Q: What does DFT (r2SCAN) give for PaPuS4 in No. 123?
A: The density of states at the Fermi energy including spin-orbit interaction is 0.42 per eV per atom.